First-principles data

- K2Na3SiP3 (Pnma): r2SCAN+rVV10 electron effective mass 0.73 mₑ
- TlAl$_{3}$S$_{5}$ (C2/m, monoclinic): r2SCAN electron effective mass 1.00 mₑ
- Sr4PBr5 (C2/m): BLYP electron effective mass 0.57 mₑ
- K$_{5}$TcO$_{4}$F$_{2}$ (Amm2, orthorhombic): r2SCAN electron effective mass 1.20 mₑ
- Cs$_{2}$KGa$_{9}$ (I$\bar{4}$m2, tetragonal): r2SCAN electron effective mass 0.19 mₑ
- RbMgSb (P4/nmm, tetragonal): PBEsol electron effective mass 0.28 mₑ
- C9H6N2O2S (P-1): r2SCAN+rVV10 electron effective mass 3.20 mₑ
- Li$_{2}$HPS$_{4}$ (P1, triclinic): r2SCAN electron effective mass 1.18 mₑ